Task: estimate the r2SCAN result for alpha-Cu3V2O8 (P-1).
Answer: one-dimensional r.m.s. amplitude of vibration of copper atoms at 298 K 0.108 Å, one-dimensional r.m.s. amplitude of vibration of vanadium atoms at 298 K 0.087 Å and one-dimensional r.m.s. amplitude of vibration of oxygen atoms at 298 K 0.109 Å

Task: estimate the r2SCAN result for LiCdPO4 (Pna2_1).
Answer: one-dimensional r.m.s. amplitude of vibration of lithium atoms at 298 K 0.149 Å, one-dimensional r.m.s. amplitude of vibration of cadmium atoms at 298 K 0.087 Å, one-dimensional r.m.s. amplitude of vibration of phosphorus atoms at 298 K 0.078 Å and one-dimensional r.m.s. amplitude of vibration of oxygen atoms at 298 K 0.099 Å

Task: estimate the r2SCAN+U result for BiCrSnO6 (P42nm).
Answer: one-dimensional r.m.s. amplitude of vibration of bismuth atoms at 298 K 0.054 Å, one-dimensional r.m.s. amplitude of vibration of chromium atoms at 298 K 0.055 Å, one-dimensional r.m.s. amplitude of vibration of tin atoms at 298 K 0.056 Å and one-dimensional r.m.s. amplitude of vibration of oxygen atoms at 298 K 0.078 Å

Q: What does r2SCAN+U give for Co2B2O5 (P-1)?
A: The one-dimensional r.m.s. amplitude of vibration of cobalt atoms at 298 K is 0.076 Å, the one-dimensional r.m.s. amplitude of vibration of boron atoms at 298 K is 0.075 Å and the one-dimensional r.m.s. amplitude of vibration of oxygen atoms at 298 K is 0.087 Å.

Q: What does r2SCAN give for CaMnSn (P4/nmm)?
A: The one-dimensional r.m.s. amplitude of vibration of calcium atoms at 298 K is 0.104 Å, the one-dimensional r.m.s. amplitude of vibration of manganese atoms at 298 K is 0.101 Å and the one-dimensional r.m.s. amplitude of vibration of tin atoms at 298 K is 0.094 Å.

Task: estimate the r2SCAN+U result for cobalt(II) oxide (CoO) (R-3m).
Answer: one-dimensional r.m.s. amplitude of vibration of cobalt atoms at 298 K 0.067 Å and one-dimensional r.m.s. amplitude of vibration of oxygen atoms at 298 K 0.075 Å

Task: estimate the r2SCAN result for BaZr3O4F6 (Fm-3m).
Answer: one-dimensional r.m.s. amplitude of vibration of barium atoms at 298 K 0.079 Å, one-dimensional r.m.s. amplitude of vibration of zirconium atoms at 298 K 0.056 Å, one-dimensional r.m.s. amplitude of vibration of oxygen atoms at 298 K 0.069 Å and one-dimensional r.m.s. amplitude of vibration of fluorine atoms at 298 K 0.091 Å

Task: estimate the r2SCAN+rVV10 result for rock-salt lead telluride (Fm-3m).
Answer: one-dimensional r.m.s. amplitude of vibration of lead atoms at 298 K 0.141 Å and one-dimensional r.m.s. amplitude of vibration of tellurium atoms at 298 K 0.112 Å

Task: estimate the r2SCAN result for Y3ScS6 (R-3).
Answer: one-dimensional r.m.s. amplitude of vibration of yttrium atoms at 298 K 0.091 Å, one-dimensional r.m.s. amplitude of vibration of scandium atoms at 298 K 0.092 Å and one-dimensional r.m.s. amplitude of vibration of sulfur atoms at 298 K 0.097 Å

Q: What does r2SCAN give for Ti3O3N2 (Cm)?
A: The one-dimensional r.m.s. amplitude of vibration of titanium atoms at 298 K is 0.063 Å, the one-dimensional r.m.s. amplitude of vibration of oxygen atoms at 298 K is 0.080 Å and the one-dimensional r.m.s. amplitude of vibration of nitrogen atoms at 298 K is 0.066 Å.

Q: What does r2SCAN give for Na5Gd4Si4O16F (I-4)?
A: The one-dimensional r.m.s. amplitude of vibration of sodium atoms at 298 K is 0.132 Å, the one-dimensional r.m.s. amplitude of vibration of gadolinium atoms at 298 K is 0.068 Å, the one-dimensional r.m.s. amplitude of vibration of silicon atoms at 298 K is 0.068 Å, the one-dimensional r.m.s. amplitude of vibration of oxygen atoms at 298 K is 0.094 Å and the one-dimensional r.m.s. amplitude of vibration of fluorine atoms at 298 K is 0.107 Å.

Task: estimate the r2SCAN+U result for Sr2InWO6 (P2_1/c).
Answer: one-dimensional r.m.s. amplitude of vibration of strontium atoms at 298 K 0.086 Å, one-dimensional r.m.s. amplitude of vibration of indium atoms at 298 K 0.061 Å, one-dimensional r.m.s. amplitude of vibration of tungsten atoms at 298 K 0.055 Å and one-dimensional r.m.s. amplitude of vibration of oxygen atoms at 298 K 0.091 Å

Task: estimate the r2SCAN result for ZnTiTeO6 (P-31c).
Answer: one-dimensional r.m.s. amplitude of vibration of zinc atoms at 298 K 0.095 Å, one-dimensional r.m.s. amplitude of vibration of titanium atoms at 298 K 0.078 Å, one-dimensional r.m.s. amplitude of vibration of tellurium atoms at 298 K 0.063 Å and one-dimensional r.m.s. amplitude of vibration of oxygen atoms at 298 K 0.077 Å

Q: What does r2SCAN give for ScTi2N3 (Immm)?
A: The one-dimensional r.m.s. amplitude of vibration of scandium atoms at 298 K is 0.051 Å, the one-dimensional r.m.s. amplitude of vibration of titanium atoms at 298 K is 0.058 Å and the one-dimensional r.m.s. amplitude of vibration of nitrogen atoms at 298 K is 0.058 Å.

Task: estimate the r2SCAN+rVV10 result for KNdSiS4 (P2_1).
Answer: one-dimensional r.m.s. amplitude of vibration of potassium atoms at 298 K 0.159 Å, one-dimensional r.m.s. amplitude of vibration of neodymium atoms at 298 K 0.107 Å, one-dimensional r.m.s. amplitude of vibration of silicon atoms at 298 K 0.103 Å and one-dimensional r.m.s. amplitude of vibration of sulfur atoms at 298 K 0.117 Å

Q: What does r2SCAN+rVV10 give for Mg(H2PO4)2·2H2O (P21/c)?
A: The one-dimensional r.m.s. amplitude of vibration of magnesium atoms at 298 K is 0.090 Å, the one-dimensional r.m.s. amplitude of vibration of hydrogen atoms at 298 K is 0.160 Å, the one-dimensional r.m.s. amplitude of vibration of phosphorus atoms at 298 K is 0.089 Å and the one-dimensional r.m.s. amplitude of vibration of oxygen atoms at 298 K is 0.120 Å.